Task: estimate the PBE result for MnCs$_{5}$OS$_{3}$ (P-1, #2).
Answer: magnetic moment 0.00 μB per formula unit

Q: What does HSEsol give for MnCuO$_{2}$ (P-1, #2)?
A: The magnetic moment is 0.00 μB per formula unit.

Task: estimate the r2SCAN result for MoCu$_{2}$O$_{5}$ (Cm, #8).
Answer: magnetic moment 0.00 μB per formula unit

Task: estimate the PBE result for Co$_{4}$Pt$_{2}$PdNiO$_{8}$ (C2/m, #12) (remark: doubtful; another spin order may be lower).
Answer: magnetic moment 0.72 μB per formula unit

Task: estimate the r2SCAN result for Ti3SnO8 (P2/m).
Answer: magnetic moment 0.00 μB per formula unit

Q: What does MS1 give for Ni$_{3}$Fe$_{8}$Mn (Pmmm, #47) (remark: another spin order may be lower)?
A: The magnetic moment is 27.84 μB per formula unit.

Task: estimate the r2SCAN result for Lu2Co3Al (R-3m) (remark: the magnetic order is undecided).
Answer: magnetic moment 3.86 μB per formula unit

Task: estimate the r²SCAN+rVV10 result for Sc2SiSe (R-3m).
Answer: magnetic moment 0.00 μB per formula unit

Task: estimate the r2SCAN result for MoNb$_{7}$Ti$_{2}$Te$_{12}$S$_{4}$ (P-6m2, #187) (remark: the magnetic order is undecided).
Answer: magnetic moment 2.66 μB per formula unit

Task: estimate the r2SCAN result for Li5ReN4 (Pmmn).
Answer: magnetic moment 0.00 μB per formula unit

Q: What does r2SCAN give for Al$_{4}$In$_{2}$O$_{9}$ (P-3c1, #165)?
A: The magnetic moment is 0.00 μB per formula unit.

Task: estimate the HSE06 result for Fe$_{2}$Si (P-3m1, #164) (remark: doubtful: the cell's symmetry or starting geometry may have kept it from a lower structure; other calculations of this phase find no net moment).
Answer: magnetic moment 4.93 μB per formula unit